DFT results

Within PET-MAD-S 1.6 (machine-learned potential), antifluorite K₂Te is found to have a volume of the unit cell (Z = 4) of 542.0 Å³. Ti₂Se in P6₃/mmc was studied in optB88-vdW, where its volume of the unit cell (Z = 2) equals 106.8 Å³. Within RPBE, chalcopyrite AgGaTe₂ is found to have a cell volume (Z = 4) of 528.6 Å³. Ti₄MoN₅ in R-3m was studied in DFT (PBEsol), where its conventional cell volume (hexagonal axes) equals 282.1 Å³, its number of atoms in the cell equals 30 and its volume per atom equals 9.402 Å³. Within DFT (r2SCAN), RbH₂AsO₃Se in Cm is found to have a unit-cell volume (Z = 2) of 271.8 Å³. Within SevenNet-l3i5 (machine-learned potential), ZnSn2GeO4 in Cm is found to have a volume of the unit cell (16 atoms) of 301.1 Å³. Within r2SCAN+U, zircon-type LuVO4 in I41/amd is found to have a unit cell volume (Z = 4) of 306.2 Å³. Cs2PbClF6 in Fm-3m was studied in PET-MAD-S 1.6 (machine-learned potential), where its cell volume equals 903.0 Å³ and its number of atoms in the cell equals 40. MgCd₃S₃Se in Pmmm was studied in PET-MAD-S 1.6 (machine-learned potential), where its unit cell volume equals 162.6 Å³ and its number of atoms in the cell equals 8. ZrTiN2 in P4/mmm was studied in DFT (PBEsol), where its cell volume V equals 42.83 Å³, its number of formula units Z equals 1 and its volume per atom equals 10.71 Å³. Within MACE-MPA-0+D3(BJ) (machine-learned potential), AgCl in P6₃mc is found to have a cell volume of 107.0 Å³, a number of atoms in the cell of 4 and a volume per atom of 26.75 Å³. Within DFT (PBEsol), BaPbF₆ in R-3m is found to have a conventional cell volume (hexagonal axes) of 377.6 Å³ and a number of formula units Z of 3. KScH₂O in P4/mmm was studied in DFT (r2SCAN), where its cell volume equals 68.25 Å³, its number of atoms in the cell equals 5 and its volume per atom equals 13.65 Å³. Ag₂ZnPbTe₄ in I-4 was studied in hybrid DFT (HSE06), where its cell volume (Z = 2) equals 530.8 Å³. Within GFN1-xTB (tight binding), B₄N₃As in P-6m2 (remark: doubtful: it relaxed to a cell whose proportions differ from the given one's by over 8%) is found to have a unit cell volume (8 atoms) of 84.05 Å³ and a volume per atom of 10.51 Å³. Within DFT (PBEsol), OsO₂ in P4₂/mnm is found to have a unit cell volume (6 atoms) of 63.11 Å³. Within r2SCAN+U+rVV10, RbMnRuCl₆ in P312 is found to have a cell volume of 253.0 Å³, a number of atoms in the cell of 9 and a volume per atom of 28.11 Å³. Ca₃AgSn₃ in C2/m was studied in DFT (r2SCAN), where its volume of the conventional unit cell equals 784.0 Å³ and its number of atoms in the cell equals 28. Within rev-vdW-DF2, LuIn3 in Pm-3m is found to have a unit-cell volume of 96.04 Å³, a number of atoms in the cell of 4 and a volume per atom of 24.01 Å³. Within r2SCAN+rVV10, NaBi₂InS₄ in Imma is found to have a unit-cell volume of 783.7 Å³ and a number of atoms in the cell of 32. Within DFT (PBEsol), NaPtP in P-6m2 is found to have a unit cell volume of 59.58 Å³ and a number of formula units Z of 1. Sn₃Sb₂ in P-3m1 was studied in DFT (PBEsol), where its unit cell volume equals 149.2 Å³ and its number of atoms in the cell equals 5. double perovskite Ba₂LuBiO₆ was studied in DFT (PBEsol), where its volume of the unit cell (40 atoms) equals 613.5 Å³. YScCuZn in P4/nmm was studied in DFT (r2SCAN), where its volume of the conventional unit cell (8 atoms) equals 157.0 Å³ and its volume per atom equals 19.63 Å³.